DFT results

GaAlNSb in Cm, monoclinic, ordering with Cm symmetry, 58% of pairs unlike | r²SCAN | density: 5.280 g/cm³ | mean distance to the nearest neighbour: 2.122 Å | lattice constant a: 12.13 Å | lattice constant b: 7.333 Å | lattice constant c: 8.926 Å | β of the conventional cell: 132.5 °
NbO(PO₄) in P-1, triclinic | r²SCAN | density: 3.68 g/cm³ | energy above competing phases: 40 meV/atom | cohesive energy: 6.07 eV/atom
AcAl3 in P63/mmc | r²SCAN | density: 5.24 g/cm³ | energy above competing phases: -16 meV/atom | cohesive energy: 3.99 eV/atom | states at Fermi level: 0.36 per eV per atom
Mn₂ZnC in R-3m, rhombohedral | r²SCAN | density: 6.88 g/cm³
Cu₂ReCo₃Si₃ in Amm2, orthorhombic | r²SCAN | density: 9.290 g/cm³ | mean distance to the nearest neighbour: 2.348 Å | lattice constant a: 2.678 Å | lattice constant b: 11.53 Å | lattice constant c: 6.650 Å | mean distance from Re to its 15 nearest neighbours: 2.743 Å
Cr₄Si₃ in Pbcm, orthorhombic | r²SCAN | density: 5.56 g/cm³ | energy above competing phases: 64 meV/atom | cohesive energy: 4.15 eV/atom | states at Fermi level: 0.47 per eV per atom
Ca₂In₆Cd in P-3m1, trigonal | PBEsol | density: 6.299 g/cm³ | mean distance to the nearest neighbour: 3.014 Å | lattice constant a: 6.402 Å | lattice constant c: 6.546 Å | mean distance from the Ca site to its 18 nearest neighbours: 3.697 Å
PuMnAl₂ in Cmcm, orthorhombic | r²SCAN | density: 8.18 g/cm³ | energy above competing phases: 30 meV/atom | cohesive energy: 3.80 eV/atom | states at Fermi level: 0.31 per eV per atom
RbKLi₂O₂ in P4/nmm, tetragonal | r²SCAN+rVV10 | density: 3.42 g/cm³ | energy above competing phases: 14 meV/atom | cohesive energy: 3.36 eV/atom
MnGaAl₃ in Imma, orthorhombic | r²SCAN | density: 4.33 g/cm³ | energy above competing phases: 99 meV/atom | cohesive energy: 3.45 eV/atom | states at Fermi level: 0.30 per eV per atom
Ti₂NbCoIr₂Al₆ in Amm2, orthorhombic | r²SCAN | density: 7.567 g/cm³ | mean distance to the nearest neighbour: 2.585 Å | lattice constant a: 6.947 Å | lattice constant b: 4.089 Å | lattice constant c: 12.27 Å | mean distance from Ti to its 12 nearest neighbours: 2.852 Å
Bi₃InSe₆ in Pm, monoclinic | r²SCAN+rVV10 | density: 7.17 g/cm³ | energy above competing phases: 8 meV/atom | cohesive energy: 3.14 eV/atom
SmZn₂Ge₂ in I4/mmm, tetragonal | PBEsol | density: 7.573 g/cm³ | mean distance to the nearest neighbour: 2.658 Å | lattice constant a: 4.143 Å | lattice constant c: 10.90 Å | mean distance from the Zn site to its 4 nearest neighbours: 2.539 Å
DyGaSn in Cmcm, orthorhombic | r²SCAN | density: 8.19 g/cm³ | energy above competing phases: 136 meV/atom | states at Fermi level: 0.43 per eV per atom
Li₄Hg₃Pb in P4/mmm, tetragonal | r²SCAN+rVV10 | density: 9.36 g/cm³ | energy above competing phases: 5 meV/atom | cohesive energy: 1.83 eV/atom | states at Fermi level: 0.31 per eV per atom
FeCoB2 in Pmc21 | r²SCAN | density: 7.27 g/cm³ | energy above competing phases: 41 meV/atom | cohesive energy: 5.66 eV/atom | states at Fermi level: 0.32 per eV per atom